With the study of adsorption in HSE06+D4 (starting from r2SCAN's structures), we obtain for the (20$\bar{1}$) Hf$_{8}$C$_{2}$N$_{3}$ surface [C2/m, no. 12] a HSE06+D4 adsorption energy of hydrogen of -1.33 eV, a HSE06+D4 adsorption energy of nitrogen of -2.49 eV and a HSE06-D4 adsorption energy of H relative to that of N of 1.15 eV.
With the study of adsorption in HSE06+D4 (starting from r2SCAN's structures), we obtain for the (001) HfZr$_{2}$N$_{4}$ surface [Cmcm, no. 63] (remark: at this coverage) a HSE06+D4 adsorption energy of hydrogen of -1.28 eV.